r2SCAN+rVV10 gives Tl5GaCl8 [F-43m] a mean atoms-in-molecules (AIM) charge on Tl of 0.73 e, a mean atoms-in-molecules (AIM) charge on Ga of 1.66 e and a mean atoms-in-molecules (AIM) charge on Cl of -0.66 e. r2SCAN gives CaIn7 [Fm-3m] a mean atoms-in-molecules (AIM) charge on Ca of 1.30 e and a mean atoms-in-molecules (AIM) charge on In of -0.19 e. r2SCAN gives LaNiPdSnSb [P4/nmm] a mean atoms-in-molecules (AIM) charge on La of 1.57 e, a mean atoms-in-molecules (AIM) charge on Ni of -0.34 e, a mean atoms-in-molecules (AIM) charge on Pd of -0.99 e, a mean atoms-in-molecules (AIM) charge on Sn of 0.19 e and a mean atoms-in-molecules (AIM) charge on Sb of -0.43 e. r2SCAN+U predicts that Co2O7Pt2 [No. 227] has a mean atoms-in-molecules (AIM) charge on Co of 1.50 e, a mean atoms-in-molecules (AIM) charge on Pt of 1.75 e and a mean atoms-in-molecules (AIM) charge on O of -0.93 e. r2SCAN predicts that F6GaInSr [No. 149] has a mean atoms-in-molecules (AIM) charge on Sr of 1.73 e, a mean atoms-in-molecules (AIM) charge on In of 0.97 e, a mean atoms-in-molecules (AIM) charge on Ga of 2.18 e and a mean atoms-in-molecules (AIM) charge on F of -0.81 e. r2SCAN+rVV10 predicts that BrCl3Cs2Yb [No. 107] has a mean atoms-in-molecules (AIM) charge on Cs of 0.86 e, a mean atoms-in-molecules (AIM) charge on Yb of 1.58 e, a mean atoms-in-molecules (AIM) charge on Br of -0.82 e and a mean atoms-in-molecules (AIM) charge on Cl of -0.83 e. r2SCAN+rVV10 predicts that C14H22Cl4N2NiO10 [No. 2] has a mean atoms-in-molecules (AIM) charge on N of -1.32 e, a mean atoms-in-molecules (AIM) charge on H of 0.28 e, a mean atoms-in-molecules (AIM) charge on Ni of 1.40 e, a mean atoms-in-molecules (AIM) charge on C of 0.61 e, a mean atoms-in-molecules (AIM) charge on O of -1.26 e and a mean atoms-in-molecules (AIM) charge on Cl of -0.22 e. r2SCAN gives Y2PtGa [P4/mmm] a mean atoms-in-molecules (AIM) charge on Y of 1.64 e, a mean atoms-in-molecules (AIM) charge on Pt of -1.95 e and a mean atoms-in-molecules (AIM) charge on Ga of -1.32 e. r2SCAN gives CeAuGe [P63/mmc] a mean atoms-in-molecules (AIM) charge on Ce of 1.64 e, a mean atoms-in-molecules (AIM) charge on Au of -1.05 e and a mean atoms-in-molecules (AIM) charge on Ge of -0.59 e. r2SCAN+rVV10 predicts that Mn2VS6 [C2/m] has a mean atoms-in-molecules (AIM) charge on Mn of 1.30 e, a mean atoms-in-molecules (AIM) charge on V of 1.59 e and a mean atoms-in-molecules (AIM) charge on S of -0.70 e. r2SCAN gives HgIr(PO4)2 [C2/m] a mean atoms-in-molecules (AIM) charge on Hg of 1.26 e, a mean atoms-in-molecules (AIM) charge on Ir of 1.96 e, a mean atoms-in-molecules (AIM) charge on P of 3.87 e and a mean atoms-in-molecules (AIM) charge on O of -1.37 e. r2SCAN+rVV10 predicts that Ca6ClNSn2 [No. 225] has a mean atoms-in-molecules (AIM) charge on Ca of 1.35 e, a mean atoms-in-molecules (AIM) charge on Sn of -2.53 e, a mean atoms-in-molecules (AIM) charge on N of -2.04 e and a mean atoms-in-molecules (AIM) charge on Cl of -0.99 e.